Computed values

Rb6H4IBr in C2/m, monoclinic; optB88-vdW; volume: 32.7 Å³ per atom
LuIr2(100) (Fd-3m) on Y3Ge4(001) (Cmcm); r2SCAN+rVV10; work of separation: 3.26 J/m²; shortest distance across: 2.44 Å; contact potential: 1.88 eV
tantalum tungsten molybdenum germanide (TaW2MoGe8) in Pm, monoclinic, V(Ge)[0] (site 2 of 8), 24-atom supercell, elemental reference states; PET-OMAD-S (machine-learned potential); defect formation energy: 1.63 eV
Sr2CdSe2F2 in P-4m2, tetragonal; DFT-PBEsol (remark: doubtful: two programs disagree under PBEsol); birefringence (extraordinary less ordinary index): -0.219
yttrium scandium arsenide (YSc4As5) in Immm, orthorhombic; DFT (r2SCAN); colour CIELAB (L*): 70; colour CIELAB (a*): 0.00; colour CIELAB (b*): 1; colour CIELAB (C*): 1
ordered Hg0.5Cd0.5O in R-3m, rhombohedral, n-type carriers; HSE06 + SOC; highest power factor over relaxation time (300 K): 2.6 ×10¹⁰ W/(m K² s); highest power factor over relaxation time (600 K): 7.4 ×10¹⁰ W/(m K² s); highest power factor over relaxation time (900 K): 13 ×10¹⁰ W/(m K² s)
ZnAl2O4(111) (Fd-3m) on BiNbO4(010) (Pnna); r2SCAN+rVV10; shortest distance across: 1.69 Å
barium silver manganese selenide (BaAg2MnSe4) in I222, orthorhombic; PBEsol+DMFT; largest lasting moment of a d shell in the paramagnet: 3.915 μB; largest instantaneous moment of a d shell: 4.066 μB
Fe-Ni compound Fe2Ni5 in C2/c, monoclinic; DFT (r2SCAN); shear modulus: 78.9 GPa; Young's modulus: 209 GPa; Poisson ratio: 0.33; density: 8.79 g/cm³; hydrostatic bulk modulus: 199 GPa; universal anisotropy index: 0.33
MoPt5Zn4 in P4/mmm; DFT (r2SCAN); states at the Fermi level per eV per atom of its element (Mo 4d): 0.99; states at the Fermi level per eV per atom of its element (Pt 5d): 0.22; states at the Fermi level per eV per atom of its element (Zn 3d): 0.008
CoNi2 in P21/m; DFT (r2SCAN); elastic constant (C44): 63.3 GPa; elastic constant (C55): 86.5 GPa; elastic constant (C66): 81.5 GPa; elastic constant (C15): -7.8 GPa; elastic constant (C25): 3.8 GPa; elastic constant (C35): 3.5 GPa
MgF2(100) (P4_2/mnm) on BeO(11-20) (P6_3mc); r2SCAN+rVV10; work of separation: 1.20 J/m²; shortest distance across: 1.63 Å; interface dipole: 0.790 eV